DFT results

We ran r2SCAN+rVV10 on monoclinic AmI5 in Cm and found that its spontaneous magnetization is 0.27 T and its spin polarization ratio at the Fermi level is 72 %.
When trigonal Rh2In3 in P-3m1 (pressurized to 16 GPa) is calculated with r²SCAN, the lowest zone-center optical phonon frequency (negative if imaginary) is 121.9 cm-1.